Calculated properties

r2SCAN0 run on SrBeF4 (I41/a) finished: unit cell volume = 289.9 Å³, number of formula units Z = 4, volume per atom = 12.08 Å³
LDA run on Pb3Mg2S4Se (Imm2) finished: volume of the unit cell = 452.9 Å³, number of formula units Z = 2
r²SCAN run on antiperovskite rubidium auride oxide (Pm-3m) finished: conventional cell volume = 167.2 Å³, number of formula units Z = 1
MACE-MPA-0 (machine-learned potential) run on InYOSe2 (P4/nmm) finished: volume of the unit cell = 219.8 Å³, number of atoms in the cell = 10, volume per atom = 21.98 Å³
PET-OMAD-S (machine-learned potential) run on InAgSr (Imm2) finished: volume of the conventional unit cell (Z = 4) = 319.4 Å³
r2SCAN+SOC run on Al2Hg (Fm-3m) finished: conventional cell volume (12 atoms) = 240.8 Å³
r²SCAN run on G-phase Al16Co7Ti6 finished: volume of the unit cell = 1596 Å³, number of atoms in the cell = 116, volume per atom = 13.76 Å³
r²SCAN run on MnSrN2 (P-1) finished: unit cell volume = 130.1 Å³, number of formula units Z = 2